First-principles data

Q: What does the study of a defect (r²SCAN, against HSE06's band edges) give for the K_Ra defect in Ra₂MgH₂S₂ (space group P4̄m2)?
A: The dopant formation energy at mid-gap is 0.75 eV.